Calculated properties

| formula | symmetry | system | functional | remark | result | expt. |
|---|---|---|---|---|---|---|
| BiGa2S4 (bismuth gallium sulfide) | P4/nnc | positive charge carriers (holes) | HSE06 with spin–orbit coupling | - | Seebeck coefficient at 300 K (doping 1e+18 per cm³) 645 μV/K; Seebeck coefficient at 300 K (doping 1e+19 per cm³) 447 μV/K; Seebeck coefficient at 300 K (doping 1e+20 per cm³) 253 μV/K; Seebeck coefficient at 300 K (doping 1e+21 per cm³) 90 μV/K | - |
| YCmCl6 | C2 | - | r²SCAN+rVV10 | - | sizes of spin moments (with spin-orbit coupling, Cm) 6.50 μB; net spin moment (with spin-orbit coupling) 6.84 μB per formula unit | - |
| AgScS2 (silver scandium sulfide) | C2/m | - | r²SCAN | - | distance to the next valence band 0.49 eV | - |
| Ti2Pt2SnSi | Pm | - | r²SCAN shifted to the HSE06 gap | - | computed onset above band gap 0.47 eV; onset of direct absorption at 10 per μm 2.26 eV; direct absorption at 589 nm 4.2 per μm; efficiency of an ideal solar cell 0.5 μm thick by direct absorption 18.9 % | - |
| Al2O3 covered by largely disordered Y3Mo | - | - | r²SCAN | a learned potential made the glass; this method failed its lab check | effective work function 3.059 eV | - |
| intermetallic TiRhPt6 | P4/mmm | - | r²SCAN | - | resistivity times mean free path along worst axis 13.8 ×10⁻¹⁶ Ω m² | - |
| B2 IrAl | Pm-3m | +1% uniaxial strain along [110] | HSE06 | doubtful | density of states within about 0.2 eV of the Fermi level 0.156 states/eV per atom; mean Fermi velocity 6.363 10⁵ m/s | - |
| HfTa5C6 (hafnium tantalum carbide) | C2/m | - | r²SCAN | - | colour CIELAB (L*) 76; colour CIELAB (a*) 7; colour CIELAB (b*) 28; colour CIELAB (C*) 29 | - |
| RuBiSb | P21/c | - | r²SCAN | - | bulk over shear modulus 1.52; longitudinal sound speed 4.50 km/s; transverse sound speed 2.66 km/s; mean sound speed 2.95 km/s; Debye temperature 310 K; minimum lattice thermal conductivity 0.68 W/(m K) | - |
| intermetallic W2Co | I4/mcm | - | r²SCAN | - | magnetic moment 0.0 μB/atom | - |
| intermetallic Ta3PdPt2 | P4/mmm | - | r²SCAN | - | lattice constant a 2.803 Å; lattice constant c 12.30 Å; density 17.87 g/cm³; mean distance to the nearest neighbour 2.803 Å | - |
| Sr2Ca5Sn3N2 (strontium calcium tin nitride) | Cmmm | - | r²SCAN | - | volume 26 Å³/atom | - |
| lead zirconate | R-3c | - | r²SCAN | - | density 8.13 g/cm³ | PbZrO3 (Pbam): density = 8.3 g/cm³ |
| intermetallic MoNi6Al | P4/mmm | - | r²SCAN | - | nearest neighbours (Ni–Al) 2.51 Å; nearest neighbours (Ni–Ni) 2.51 Å; nearest neighbours (Mo–Ni) 2.52 Å | - |
| BaRhTaO6 | P312 | - | r²SCAN | - | elastic constant (C11) 185 GPa; elastic constant (C12) 100 GPa; elastic constant (C13) 60.1 GPa; elastic constant (C33) 103 GPa; elastic constant (C44) 31.9 GPa; elastic constant (C15) 16.8 GPa | - |
| intermetallic CrRhPt2 | I-4m2 | - | r²SCAN | - | electrons per atom (filled shells, Cr 3d) 4.9; band centre from the Fermi level (filled shells, Cr 3d) -2.08 eV; electrons per atom (filled shells, Rh 4d) 8.2; band centre from the Fermi level (filled shells, Rh 4d) -2.71 eV; electrons per atom (filled shells, Pt 5d) 8.9; band centre from the Fermi level (filled shells, Pt 5d) -3.77 eV | - |
| ordered HgS0.75Te0.25 | Pmn2_1 | - | HISS+SOC | - | computed band gap 0.6 eV | - |
| intermetallic SrPd2Al9 | P6/mmm | - | r²SCAN | - | states at the Fermi level 0.32 per eV per atom | - |
| K3Sr(BO3)2 | P-3m1 | - | r²SCAN | - | states at the Fermi level per eV per atom of its element (Sr 4d) 0.094; states at the Fermi level per eV per atom of its element (B 2p) 0.002; states at the Fermi level per eV per atom of its element (O 2p) 0.79 | - |
| MgH2Se2O8 | P2_1/c | at 300 kelvin | r²SCAN | - | isochoric heat capacity 2.16 MJ/(m³ K) | - |
| ordered Mg0.5Zn1.5Zr | P4/mmm | - | r²SCAN | - | hydrostatic bulk modulus 81.2 GPa | - |
| Ce2Pt8P (cerium platinum phosphide) | Amm2 | - | r²SCAN | - | states at Fermi level with spin-orbit coupling 0.61 per eV per atom | - |
| ZrTaN3 (zirconium tantalum nitride) | P6/mmm | - | r²SCAN | - | magnetic moment 0.0 μB/atom | - |
| intermetallic KPt4Zn2 | P4/mmm | - | r²SCAN | - | bulk modulus 75 GPa | - |